First-principles data

We ran r2SCAN on SmCoAsO in P4/nmm and found that its E_f is -1.95 eV/atom.

When IrRu3 in Pm-3m, No. 221 is calculated with r2SCAN, the E_f is 0.02 eV/atom.

We ran r2SCAN on Tm4Ni13C4 in Cmmm, No. 65 and found that its E_f is -0.38 eV/atom.

When Mn2FeIr5 in Amm2, No. 38 is calculated with r2SCAN, the E_f is -0.23 eV/atom.

We ran r2SCAN on Pd8CuZn2 in C2/m, No. 12 and found that its E_f is -0.27 eV/atom.

When Li3Nb2VO6 in C2/m, No. 12 is calculated with r2SCAN+U, the E_f is -2.52 eV/atom.

We ran r2SCAN on BaSiN2 in Cmce and found that its E_f is -1.37 eV/atom.

We ran r2SCAN on K2GeAs2 in Ibam, No. 72 and found that its E_f is -0.52 eV/atom.

When HfTi2Cr in Immm, No. 71 is calculated with HSE06, the E_f is 0.29 eV/atom.

We ran PET-MAD-S 1.6+D3(BJ) (machine-learned potential) on PAt3 in R-3, No. 148 (remark: doubtful: it relaxed to a cell whose proportions differ from the given one's by over 8%) and found that its E_f is -0.19 eV/atom.

When Np(BH4)4 in P42/nmc, No. 137 is calculated with r2SCAN+rVV10, the E_f is -0.18 eV/atom.

When Mn2RhN in R-3m, No. 166 is calculated with r2SCAN, the E_f is -0.46 eV/atom.

When YAsTe in P4/nmm, No. 129 is calculated with MACE-MPA-0 (machine-learned potential), the E_f is -1.18 eV/atom.

When BaZrNbSe5 in P-1 is calculated with r2SCAN, the E_f is -1.53 eV/atom.

We ran PET-OMAD-S (machine-learned potential) on Hf2Sn in I4/mcm, No. 140 and found that its E_f is -0.37 eV/atom.

We ran r2SCAN on Rb2SrCuF6 in I4/mmm, No. 139 and found that its E_f is -2.99 eV/atom.

We ran PET-MAD-S 1.6 (machine-learned potential) on CsRb2Br3 in P-3m1, No. 164 and found that its E_f is -2.11 eV/atom.

We ran PBEsol on Rb6TeSe5 in P31m, No. 157 and found that its E_f is -0.90 eV/atom.

We ran r2SCAN on Cs3Tm(PO4)2 in P-3m1, No. 164 and found that its E_f is -2.81 eV/atom.

When ZrCo2Ag in P4/mmm is calculated with r2SCAN, the E_f is 0.12 eV/atom.

When ordered RhAl0.5Ga0.5 in R-3m, No. 166 ((2,2) superlattice) is calculated with r2SCAN, the E_f is -0.95 eV/atom.

We ran AM05 on V2FeIr3 in Cmmm, No. 65 (remark: doubtful: it includes the strain energy of another functional's geometry) and found that its E_f is -0.40 eV/atom.

We ran AM05 on TaCu5Al4 in P4/mmm, No. 123 and found that its E_f is -0.16 eV/atom.

We ran r2SCAN on ZnGa2Sb2Te in Imm2, No. 44 and found that its E_f is -0.31 eV/atom.

When Sc3Cu2Ga2 in Immm, No. 71 is calculated with r2SCAN, the E_f is -0.49 eV/atom.

When ordered Tl2Se0.5S0.5 in C2/m, No. 12 is calculated with r2SCAN+rVV10, the E_f is -0.40 eV/atom.

When AuIn8Sn2 in C2/m, No. 12 is calculated with r2SCAN, the E_f is -0.01 eV/atom.

We ran PET-OMAD-S (machine-learned potential) on WNb2Mo4 in R3m, No. 160 and found that its E_f is 0.35 eV/atom.

When SeO2 in P212121 is calculated with r2SCAN+rVV10, the E_f is -0.73 eV/atom. As measured, SeO2 (tetragonal, P42/mbc) has a formation enthalpy of -225.4 kJ/mol (298.15 K).

We ran r2SCAN on ZrFe2GeC in Cmcm, No. 63 and found that its E_f is -0.31 eV/atom.

We ran rev-vdW-DF2 on Ti6SiC2F6 in P-31m, No. 162 and found that its E_f is -2.05 eV/atom.

We ran HSE06 on Y8(CN2)3N6 in P21/m, No. 11 and found that its E_f is -1.30 eV/atom.